In₂Au₄Si (P2₁/m) by r2SCAN => hull distance 78 meV per atom, energy of cohesion 3.40 eV atom⁻¹, total density of states (TDOS) at EF 0.31 per eV per atom, bare electronic specific heat coefficient γ 5.11 mJ/(mol K²), calculated density 11.97 g/cm3, formation energy per atom including spin-orbit coupling -0.094 eV atom⁻¹
amorphous Co50Ti50 by r2SCAN (remark: a learned potential made the glass) => vibrational entropy at 300 K 3.68 k_B per atom, zero point energy EZP 35.0 meV per atom
Zr₅MgN₆ (C2/m) by r2SCAN => hull distance 17 meV per atom, energy of cohesion 6.75 eV atom⁻¹, total density of states (TDOS) at EF 0.26 per eV per atom, bare electronic specific heat coefficient γ 7.3 mJ/(mol K²), calculated density 6.62 g/cm3
FeCuGe (Cmcm) by PBEsol+DMFT => Sommerfeld constant 23.031 mJ/(mol K²)
Ni₂BaSi₂ (C2/m) by PBEsol+DMFT => Sommerfeld constant 4.880 mJ/(mol K²)
holmium dititanate pyrochlore (Ho2Ti2O7) by r2SCAN => Cv (T = 50 K) 44 J/(mol K), Cv (T = 100 K) 94 J/(mol K), Cv (T = 200 K) 172 J/(mol K), Cv (T = 298 K) 213 J/(mol K), Cv (T = 600 K) 255 J/(mol K), Cv (T = 1000 K) 267 J/(mol K)
Al₉Cu₃Mg (C2/m) by r2SCAN => hull distance 84 meV per atom, energy of cohesion 3.59 eV atom⁻¹, total density of states (TDOS) at EF 0.32 per eV per atom, bare electronic specific heat coefficient γ 9.9 mJ/(mol K²), calculated density 3.80 g/cm3
mertieite (Pd₈Sb₃) by r2SCAN => hull distance 0.0 meV per atom, energy of cohesion 4.13 eV atom⁻¹, total density of states (TDOS) at EF 0.35 per eV per atom, bare electronic specific heat coefficient γ 9.0 mJ/(mol K²), calculated density 10.98 g/cm3, formation energy per atom including spin-orbit coupling -0.441 eV atom⁻¹
Ir₄NiLa₂Sb₃ (P4̄m2) by r2SCAN => hull distance 55 meV per atom, energy of cohesion 5.53 eV atom⁻¹, total density of states (TDOS) at EF 0.38 per eV per atom, bare electronic specific heat coefficient γ 9.0 mJ/(mol K²), calculated density 11.83 g/cm3, formation energy per atom including spin-orbit coupling -0.645 eV atom⁻¹
MgCu₂O₄ (I4₁/a) by r2SCAN => vibrational entropy at 50 K 4.2 J/(mol K), vibrational entropy at 100 K 23.8 J/(mol K), vibrational entropy at 200 K 72.8 J/(mol K), vibrational entropy at 298 K 119.0 J/(mol K), vibrational entropy at 600 K 221.9 J/(mol K), vibrational entropy at 1000 K 305.9 J/(mol K)
Al₄Zn₂Zr₃ (C2/m) by r2SCAN => hull distance 40 meV per atom, energy of cohesion 4.34 eV atom⁻¹, total density of states (TDOS) at EF 0.29 per eV per atom, bare electronic specific heat coefficient γ 6.12 mJ/(mol K²), calculated density 5.37 g/cm3
Ag6RhF12 (R-3) by r2SCAN => vibrational entropy at 50 K 91 J/(mol K), vibrational entropy at 100 K 238 J/(mol K), vibrational entropy at 200 K 469 J/(mol K), vibrational entropy at 298 K 633 J/(mol K), vibrational entropy at 600 K 946 J/(mol K), vibrational entropy at 1000 K 1184 J/(mol K)